Computed values

1. orthorhombic KPdPu2S4 [Cmcm, #63]: r²SCAN unit cell volume 767.0 Å³, number of atoms in the cell 32
2. hexagonal U2Fe3Al [P6_3/mmc, #194]: GGA-PBEsol (remark: doubtful) unit cell volume (Z = 2) 170.2 Å³
3. γ-GeSe [P6_3mc, #186]: rev-vdW-DF2 unit cell volume (Z = 4) 193.1 Å³
4. cubic InF3 [Pm-3m, #221]: GGA-PBE unit cell volume 73.72 Å³, number of formula units Z 1
5. Hf5S2Se8 [P-3m1]: PBE+D3(BJ) unit cell volume 356.3 Å³, number of formula units Z 1
6. tetragonal HfSn3S8 [P-4m2, #115]: GGA-PBEsol unit cell volume (Z = 1) 261.7 Å³, volume per atom 21.81 Å³
7. tetragonal CaPdSi3 [I4mm, #107]: r²SCAN unit cell volume 176.0 Å³, number of formula units Z 2, volume per atom 17.60 Å³
8. fergusonite-type NdTaO4: r2SCAN0 unit cell volume (24 atoms) 314.4 Å³
9. trigonal HfSTe [P3m1, #156]: PBE+D3(BJ) unit cell volume (Z = 1) 75.38 Å³
10. cubic Ni3PtSi8 [Pm-3m, #221]: GGA-PBEsol unit cell volume 165.9 Å³, number of formula units Z 1
11. rhombohedral MnFe3Ni [R3m, #160]: GGA-PBEsol (remark: doubtful) unit cell volume (hexagonal axes, 15 atoms) 152.6 Å³, volume per atom 10.18 Å³
12. monoclinic C6H4Cl3CsN2O3 [P2_1/m, #11]: r2SCAN+rVV10 unit cell volume 525.2 Å³, number of formula units Z 2
13. orthorhombic NaCuF3 [Pnma, #62]: HSE unit cell volume 240.6 Å³, number of formula units Z 4
14. cubic MgZn3O4 [P-43m, #215]: MACE-MPA-0 (machine-learned potential) unit cell volume 98.75 Å³, number of formula units Z 1
15. monoclinic HfSnO4 [P2/c, #13]: r2SCAN+rVV10 unit cell volume (Z = 2) 143.9 Å³
16. Cu: PBEsol+SOC unit cell volume 45.33 Å³, number of atoms in the cell 4
17. chalcopyrite AgInTe2: GGA-PBEsol unit cell volume (Z = 4) 528.2 Å³
18. monoclinic Ag2Mn3O8 [C2/m, #12]: r2SCAN+U unit cell volume 296.1 Å³, number of atoms in the cell 26
19. monoclinic Sr6AsN [C2/m, #12]: DFT-LDA unit cell volume 559.1 Å³, number of formula units Z 2
20. monoclinic AuBi [P2_1/m, #11]: WC unit cell volume 96.95 Å³, number of formula units Z 2
21. trigonal SiSb4Te7 [P-3m1, #164]: optB88-vdW unit cell volume (Z = 1) 395.9 Å³
22. orthorhombic Sr3MnN3 [Cmcm, #63]: MACE-MPA-0 (machine-learned potential) unit cell volume 505.6 Å³, number of formula units Z 4, volume per atom 18.06 Å³
23. tetragonal CaLaYAg [P4mm, #99]: SevenNet-l3i5 (machine-learned potential) unit cell volume (Z = 1) 125.3 Å³
24. PdSnSeS2 [C2/m]: rVV10 unit cell volume 502.1 Å³, number of atoms in the cell 20